{"compound": "triclinic YAg2GaS4", "space_group": "P1, #1", "system": "Si_Ga defect, crystallographic site 1a located at 0.97, 0.58, 0.57", "method": "r²SCAN with HSE06 band edges", "(-/+) transition level above the valence band [eV]": 1.27, "(-/+) transition level below the conduction band [eV]": 0.48}
{"compound": "bixbyite indium(III) oxide", "system": "C_O–C_O center", "method": "PBE0", "remark": "a level of C_O–C_O may be missing", "(2+/4+) transition level above the valence band [eV]": 1.92}
{"compound": "monoclinic Cu2MgSiSeS3", "space_group": "Cm, #8", "system": "N_S defect, crystallographic site 2a located at 0.89, 0, 0.73", "method": "r²SCAN with HSE06 band edges", "remark": "further charges may be stable", "(-/0) acceptor level above the valence band [eV]": 0.77, "(-/0) acceptor level below the conduction band [eV]": 1.91}
{"compound": "B8 barium oxide", "system": "V_O defect", "method": "r²SCAN with HSE06 band edges", "remark": "further charges may be stable", "(+/2+) double donor level above the valence band [eV]": 2.14, "(+/2+) double donor level below the conduction band [eV]": 1.67, "(0/+) donor level above the valence band [eV]": 3.35, "(0/+) donor level below the conduction band [eV]": 0.46}
{"compound": "triclinic Li4WO5", "space_group": "P-1, #2", "system": "S_O defect, Wyckoff site 2i, x = 0.17, y = 0.81, z = 0.57", "method": "HSE06", "(0/4+) transition level above the valence band [eV]": 2.18, "(0/4+) transition level below the conduction band [eV]": 2.88}
{"compound": "β-silicon nitride", "space_group": "P6_3/m, #176", "system": "B_Si–V_N center", "method": "PBE0", "remark": "B_Si–v_N(-2) has rearranged away from the named sites; B_Si–v_N(-4) can rearrange into a lower defect; the host may rearrange around B_Si–v_N(-4); B_Si–v_N(-4) may not be converged", "(4-/2-) transition level above the valence band [eV]": 6.14}
{"compound": "hexagonal calcium zinc oxysulfide", "space_group": "P6_3mc, #186", "system": "V_Ca defect", "method": "r²SCAN with HSE06 band edges", "(-/4+) transition level above the valence band [eV]": 1.01, "(-/4+) transition level below the conduction band [eV]": 3.03, "(2-/-) double acceptor level above the valence band [eV]": 1.31, "(2-/-) double acceptor level below the conduction band [eV]": 2.73}
{"compound": "α-quartz silica", "space_group": "P3_221, #154", "system": "Cu_i defect", "method": "HSE06", "(+/2+) double donor level above the valence band [eV]": 1.36, "(+/2+) double donor level below the conduction band [eV]": 6.45, "(-/+) transition level above the valence band [eV]": 6.16, "(-/+) transition level below the conduction band [eV]": 1.65}